DFT results

## monoclinic LuBiO4 (P2/c)
DFT (r2SCAN) results
effective electron mass at 2° to the a direction: 0.23 m_0
effective mass of electrons along the crystallographic b axis: 0.40 m_0
m_e* at 2° from the ab-plane normal: 0.41 m_0